## tetragonal ZrTi3Li4 intermetallic (space group I4mm)
PW91 results
unit cell volume: 305.9 Å³
number of formula units Z: 2
volume per atom: 19.12 Å³

## orthorhombic NbTaAl6 intermetallic (space group Cmmm)
MACE-MPA-0 (machine-learned potential) results
unit-cell volume: 245.3 Å³
number of formula units Z: 2
volume per atom: 15.33 Å³

## tetragonal titanium tungsten molybdenum silicide TiWMo2Si8 (space group I-4m2)
AM05 results
conventional cell volume: 319.3 Å³
number of atoms in the cell: 24

## hexagonal lithium gallium carbide LiGaC (space group P63/mmc)
MS2 results
cell volume V (6 atoms): 75.00 Å³
volume per atom: 12.50 Å³

## trigonal silver lithium zinc telluride AgLiZnTe2 (space group P3m1)
SevenNet-l3i5 (machine-learned potential) results
cell volume: 127.6 Å³
number of atoms in the cell: 5

## trigonal zinc oxide ZnO (space group P3m1)
PET-OMat-S+D3(BJ) (machine-learned potential) results
unit cell volume (16 atoms): 194.1 Å³
volume per atom: 12.13 Å³

## tetragonal VFe2Ni9 intermetallic (space group P4/mmm)
DFT-r2SCAN results
unit cell volume (Z = 1): 130.3 Å³
volume per atom: 10.86 Å³

## tetragonal radium gold iodide RaAu2I6 (space group I4/mmm)
PET-MAD-S 1.6 (machine-learned potential) results
unit cell volume (18 atoms): 695.8 Å³

## monoclinic Sn2ZrSiGe4 (space group Pm)
r²SCAN+rVV10 results
volume of the conventional unit cell: 214.9 Å³
number of formula units Z: 1

## triclinic strontium calcium oxide Sr2Ca9O11 (space group P-1)
DFT-r2SCAN results
unit-cell volume (22 atoms): 317.0 Å³

## trigonal Hg2PI (space group P3m1)
PBE+D3(BJ) results
unit cell volume (4 atoms): 127.2 Å³

## cubic rubidium sodium cerium iodide Rb2NaCeI6 (space group Fm-3m)
r²SCAN+U results
unit cell volume (40 atoms): 1916 Å³

## TiPdNiAl (space group P-6m2)
DFT-PBEsol results
volume of the unit cell (Z = 2): 114.0 Å³

## InCu (space group P63/mmc)
SOGGA results
volume of the unit cell (4 atoms): 72.27 Å³

## orthorhombic Cs2TeS2 (space group Cmc21)
vdW-DF-cx results
unit cell volume (Z = 4): 687.5 Å³

## Ba4SbCl5 (space group Immm)
DFT-PBEsol results
cell volume (Z = 2): 730.9 Å³

## Li3Cl2Br (space group I4/mmm)
DFT (LDA) results
volume of the conventional unit cell (Z = 2): 201.2 Å³
volume per atom: 16.77 Å³

## tetragonal copper zinc iodide Cu2ZnI4 (space group P-42m)
revTPSS results
unit-cell volume (7 atoms): 213.5 Å³

## WRu3 (space group P4/mmm)
DFT-PBEsol results
unit-cell volume: 55.92 Å³
number of atoms in the cell: 4

## monoclinic nickel platinum titanium silicide Ni2Pt2TiSi3 (space group P2)
PET-OMat-S (machine-learned potential) results
cell volume V (Z = 1): 107.9 Å³
volume per atom: 13.49 Å³

## rhombohedral Sc2PtPdBi2 intermetallic (space group R3m)
RPBE results
unit cell volume (hexagonal axes): 426.1 Å³
number of atoms in the cell: 18

## monoclinic Hf5ZrC4N2 (space group C2/m)
DFT-r2SCAN results
unit-cell volume: 295.2 Å³
number of formula units Z: 2

## tetragonal Pb4Sb2O (space group I4/mmm)
DFT-PBEsol results
volume of the unit cell: 385.9 Å³
number of atoms in the cell: 14

## triclinic lithium vanadium oxide Li3V4O12 (space group P1)
DFT-r2SCAN results
cell volume: 193.2 Å³
number of formula units Z: 1
volume per atom: 10.17 Å³

## monoclinic yttrium niobium carbide Y2Nb2C3 (space group C2/m)
DFT-PBEsol results
unit-cell volume: 213.7 Å³
number of atoms in the cell: 14
volume per atom: 15.26 Å³

## Ge2SbAlTe5 (space group P3m1)
DFT (LDA) results
cell volume V: 239.1 Å³
number of atoms in the cell: 9

## rhombohedral La6PoO12 (space group R-3)
DFT-r2SCAN results
unit cell volume (hexagonal axes): 943.9 Å³
number of atoms in the cell: 57

## hexagonal cadmium sulfide CdS (space group P63mc)
DFT-r2SCAN results
conventional cell volume (Z = 4): 202.7 Å³

## trigonal calcium iridium platinum oxide CaIrPtO6 (space group P312)
DFT-r2SCAN results
unit-cell volume: 116.2 Å³
number of atoms in the cell: 9

## B1 LaS
DFT-r2SCAN results
unit-cell volume: 204.3 Å³
number of atoms in the cell: 8

## normal spinel Mg2SnO4
DFT-r2SCAN results
unit-cell volume (Z = 8): 630.0 Å³

## tetragonal SrIrAl3 intermetallic (space group I4mm)
DFT-r2SCAN results
unit cell volume (10 atoms): 206.1 Å³
volume per atom: 20.61 Å³